First-principles data

orthorhombic copper(II) niobate in Pbcn, No. 60 was studied in r²SCAN, where its unit cell volume (Z = 4) equals 406.8 Å³.

Within MACE-MPA-0 (machine-learned potential), monoclinic Ni4HgSb in C2/m, No. 12 is found to have a unit cell volume (12 atoms) of 168.9 Å³ and a volume per atom of 14.08 Å³.

hexagonal Ta2SnC in P63/mmc, No. 194 was studied in r²SCAN, where its unit cell volume (8 atoms) equals 125.4 Å³.

Within PBE+U, orthorhombic RbHgCrF6 in Imma, No. 74 is found to have a unit cell volume (36 atoms) of 609.8 Å³ and a volume per atom of 16.94 Å³.

Within PET-OMAD-S+D3(BJ) (machine-learned potential), Au5HBr4 in I4/mmm is found to have a unit cell volume of 492.6 Å³ and a number of atoms in the cell of 20.

Within PBEsol, tetragonal V2Au in I4/mmm, No. 139 is found to have a unit cell volume of 85.82 Å³, a number of atoms in the cell of 6 and a volume per atom of 14.30 Å³.

tetragonal Ca3BC2 in P4/mmm, No. 123 was studied in r²SCAN, where its unit cell volume (Z = 1) equals 110.0 Å³.

tetragonal CaGeP in P4/nmm, No. 129 was studied in r²SCAN, where its unit cell volume equals 136.9 Å³, its number of formula units Z equals 2 and its volume per atom equals 22.82 Å³.